DFT results

GeAsP [C2]
functional: r2SCAN+rVV10
electron effective mass: 0.45 electron masses

BaFe(BO₃)₂ [P-1]
functional: r2SCAN+U
electron effective mass: 6.40 electron masses

K₂Tl₂PtO₆ [C2/m]
functional: r²SCAN
electron effective mass: 0.66 electron masses

Ca₄CrN₄ [P-1]
functional: r²SCAN
electron effective mass: 1.10 electron masses

In₃AlN₄ [Cm]
functional: r²SCAN
electron effective mass: 0.12 electron masses

C₃H₅N₉ [P-1], +2% (001) biaxial strain
functional: HISS
electron effective mass: 2.00 electron masses

BaSnOS [Pbcm]
functional: r2SCAN+rVV10
electron effective mass: 1.30 electron masses

Pb₂(C₂O₄)Br₂ [C2/m]
functional: r2SCAN+rVV10
electron effective mass: 3.10 electron masses

Li₇TaO₆ [R3], +1% equibiaxial strain in (10-10), other strain components zero
functional: GLLB-SC
remark: doubtful
electron effective mass: 3.79 electron masses

Cs₂SnSe₃ [C2/m]
functional: r2SCAN+rVV10
electron effective mass: 1.10 electron masses

Ti₂SSe₃ [P2₁/m]
functional: HSE06
electron effective mass: 0.84 electron masses

SrSnZr₂O₆ [R3], external pressure of 4 GPa
functional: PBEsol
electron effective mass: 0.75 electron masses

K₂Sm₂PaSe₆ [C2/m]
functional: r2SCAN+rVV10
electron effective mass: 1.40 electron masses

Na₂LiAs [P6₃/mmc]
functional: r²SCAN
electron effective mass: 0.16 electron masses

CsK2TlCl4 [P2/m]
functional: HISS
electron effective mass: 0.69 electron masses

KBiSTe [R3m]
functional: WC
electron effective mass: 0.16 electron masses